Calculated properties

Crystal	Space group	Case	Theory	Remark	Result
Pb4Zr3TiO12	P1	CB electrons	r2SCAN with spin–orbit coupling	-	maximum PF/τ at room temperature 12 ×10¹⁰ W/(m K² s); maximum PF/τ at 600 K 22 ×10¹⁰ W/(m K² s); maximum PF/τ at 900 K 26 ×10¹⁰ W/(m K² s)
AgCuIn2Sn2S8	Imm2	CB electrons	r2SCAN with spin–orbit coupling	The undoped crystal's own electrons and holes change the coefficient by 10 μV/K or more up to 10¹⁸ per cm³ at 900 K, and the second set's often at heavier doping and lower temperature too. Those values hang on the gap, and on giving electrons and holes the same relaxation time. r2SCAN usually makes a gap too narrow. HSE06 gives these bands a gap of 1.38 eV	maximum S²σ/τ at room temperature for abs(S) ≥ 100 μV/K 1.6 ×10¹⁰ W/(m K² s)
Ba2VO2F5	P-1	electrons	r2SCAN with spin–orbit coupling	The electrons are so heavy that they may hop rather than move in bands, which the calculation assumes	maximum PF/τ at room temperature 1.4 ×10¹⁰ W/(m K² s); maximum PF/τ at 600 K 0.89 ×10¹⁰ W/(m K² s); maximum PF/τ at 900 K 0.70 ×10¹⁰ W/(m K² s)
CaMg2As2	P-3m1	p-type conduction	HSE06 with spin–orbit coupling	-	maximum PF/τ at room temperature 4.8 ×10¹⁰ W/(m K² s); maximum PF/τ at 600 K 18 ×10¹⁰ W/(m K² s); maximum PF/τ at 900 K 37 ×10¹⁰ W/(m K² s)
SrSi7N10	Pc	p-type conduction	r2SCAN with spin–orbit coupling	-	maximum PF/τ at room temperature 8.8 ×10¹⁰ W/(m K² s); maximum PF/τ at 600 K 15 ×10¹⁰ W/(m K² s); maximum PF/τ at 900 K 17 ×10¹⁰ W/(m K² s)
MgSb4Se7	C2/m	holes	r2SCAN with spin–orbit coupling	The undoped crystal's own electrons and holes change the coefficient by 10 μV/K or more up to 10¹⁸ per cm³ at 600 K and up to 10¹⁹ at 900 K, and the second set's often at heavier doping and lower temperature too. Those values, of which some even have their sign reversed, hang on the gap, and on giving electrons and holes the same relaxation time. r2SCAN usually makes a gap too narrow. HSE06 gives these bands a gap of 0.57 eV	maximum PF/τ at room temperature 24 ×10¹⁰ W/(m K² s); maximum PF/τ at 600 K 40 ×10¹⁰ W/(m K² s); maximum PF/τ at 900 K 43 ×10¹⁰ W/(m K² s)
CdC6O4Cl2·3H2O	C2/c	p-type conduction	HSE06 with spin–orbit coupling	The holes are so heavy that they may hop rather than move in bands, which the calculation assumes	maximum PF/τ at room temperature 7.1 ×10¹⁰ W/(m K² s); maximum PF/τ at 600 K 11 ×10¹⁰ W/(m K² s); maximum PF/τ at 900 K 12 ×10¹⁰ W/(m K² s)
CdZn4O5	I-4m2	p-type conduction	r2SCAN with spin–orbit coupling	The undoped crystal's own electrons and holes change the coefficient by 10 μV/K or more up to 10¹⁸ per cm³ at 600 K and up to 10¹⁹ at 900 K, and the second set's often at heavier doping and lower temperature too. Those values, of which some even have their sign reversed, hang on the gap, and on giving electrons and holes the same relaxation time. r2SCAN usually makes a gap too narrow. HSE06 gives these bands a gap of 1.88 eV	maximum PF/τ at room temperature 16 ×10¹⁰ W/(m K² s); maximum PF/τ at 600 K 35 ×10¹⁰ W/(m K² s); maximum PF/τ at 900 K 55 ×10¹⁰ W/(m K² s)
Sr3Al2O6	I4/mmm	p-type conduction	HSE06 with spin–orbit coupling	-	maximum PF/τ at room temperature 6.5 ×10¹⁰ W/(m K² s); maximum PF/τ at 600 K 18 ×10¹⁰ W/(m K² s); maximum PF/τ at 900 K 29 ×10¹⁰ W/(m K² s)
ZnIn2Te4	P-42m	CB electrons	r2SCAN with spin–orbit coupling	The undoped crystal's own electrons and holes change the coefficient by 10 μV/K or more up to 10¹⁸ per cm³ at 900 K, and the second set's often at heavier doping and lower temperature too. Those values hang on the gap, and on giving electrons and holes the same relaxation time. r2SCAN usually makes a gap too narrow. HSE06 gives these bands a gap of 1.23 eV	maximum PF/τ at room temperature 6.9 ×10¹⁰ W/(m K² s); maximum PF/τ at 600 K 20 ×10¹⁰ W/(m K² s); maximum PF/τ at 900 K 37 ×10¹⁰ W/(m K² s)
CdSnGeAsP	P1	holes	r2SCAN with spin–orbit coupling	The undoped crystal's own electrons and holes change the coefficient by 10 μV/K or more up to 10²⁰ per cm³ at 300 K, up to 10²⁰ at 600 K and up to 10²⁰ at 900 K, and the second set's often at heavier doping and lower temperature too. Those values, of which some even have their sign reversed, hang on the overlap, and on giving electrons and holes the same relaxation time. r2SCAN can close a real gap. HSE06 gives these bands a gap of 0.04 eV	maximum PF/τ at room temperature 6.4 ×10¹⁰ W/(m K² s); maximum PF/τ at 600 K 23 ×10¹⁰ W/(m K² s); maximum PF/τ at 900 K 41 ×10¹⁰ W/(m K² s)
Cd2V2O7	C2/m	electrons	HSE06 with spin–orbit coupling	-	maximum S²σ/τ at room temperature for abs(S) ≥ 100 μV/K 12 ×10¹⁰ W/(m K² s)